Simulation summary

HfTi3S8 (space group P-3m1) by rev-vdW-DF2 → unit cell volume 232.1 Å³, number of atoms in the cell 12
Zn2SeS (space group P-4m2) by r²SCAN+D4 → unit cell volume (4 atoms) 83.44 Å³